Computed values

[r2SCAN] Ti3VRu2 (space group P4/mmm): shear modulus = 97.2 GPa, Young's modulus = 247 GPa, Poisson ratio = 0.27, density = 7.38 g/cm³, hydrostatic bulk modulus = 177 GPa, universal anisotropy index = 0.12
[r2SCAN] C2CoZr4 (space group Cmcm, no. 63): shear modulus = 99.0 GPa, Young's modulus = 246 GPa, Poisson ratio = 0.24, density = 6.76 g/cm³, hydrostatic bulk modulus = 160 GPa, universal anisotropy index = 0.07